Simulation summary

With r2SCAN, we obtain for YAg2ScO4 (P-3m1) (at 300 K) a cubic forces at classical thermal displacements percent of harmonic of 19, a four phonon percent of heat carrying phonons scattering of 20 and a tunnelling percent of conductivity of 3.
Calculations on ruarsite (RuAsS) (P21/c) (at 300 K) with r2SCAN yield a cubic forces at classical thermal displacements percent of harmonic of 11, a four phonon percent of heat carrying phonons scattering of 2 and a tunnelling percent of conductivity of 0.00.
With r2SCAN+rVV10, we obtain for Y3In3HfSe8 (R-3m) (at 300 K) a cubic forces at classical thermal displacements percent of harmonic of 20, a four phonon percent of heat carrying phonons scattering of 24 and a tunnelling percent of conductivity of 24.
With r2SCAN, we obtain for GaAl2N3 (Cc) (at 300 K) a cubic forces at classical thermal displacements percent of harmonic of 13 and a four phonon percent of heat carrying phonons scattering of 1.
Calculations on cobalt sulfarsenide (Pmn21) (at 300 K) with r2SCAN yield a cubic forces at classical thermal displacements percent of harmonic of 11, a four phonon percent of heat carrying phonons scattering of 4 and a tunnelling percent of conductivity of 0.00.
Calculations on CaSn2N2 (R-3m) (at 300 K) with r2SCAN+rVV10 yield a cubic forces at classical thermal displacements percent of harmonic of 17, a four phonon percent of heat carrying phonons scattering of 4 and a tunnelling percent of conductivity of 1.
With r2SCAN, we obtain for AgMnCr4Se8 (F-43m) (at 600 K) a cubic forces at classical thermal displacements percent of harmonic of 27, a four phonon percent of heat carrying phonons scattering of 14 and a tunnelling percent of conductivity of 7.
Calculations on GdBi2O4Br (P4/mmm) (at 300 K) with r2SCAN yield a cubic forces at classical thermal displacements percent of harmonic of 15, a four phonon percent of heat carrying phonons scattering of 11 and a tunnelling percent of conductivity of 3.
Calculations on Lu2GeO5 (Pnma) (at 600 K) with r2SCAN yield a cubic forces at classical thermal displacements percent of harmonic of 20, a four phonon percent of heat carrying phonons scattering of 6 and a tunnelling percent of conductivity of 15.
With r2SCAN, we obtain for CaMgSe2 (R-3m) (at 600 K) a cubic forces at classical thermal displacements percent of harmonic of 28, a four phonon percent of heat carrying phonons scattering of 20 and a tunnelling percent of conductivity of 9.
With r2SCAN+U, we obtain for MnAlF5 (C2/c) (at 300 K) a cubic forces at classical thermal displacements percent of harmonic of 17, a four phonon percent of heat carrying phonons scattering of 25 and a tunnelling percent of conductivity of 27.
Calculations on AgCuPtO4 (C2/m) (at 600 K) with r2SCAN yield a cubic forces at classical thermal displacements percent of harmonic of 22, a four phonon percent of heat carrying phonons scattering of 11 and a tunnelling percent of conductivity of 14.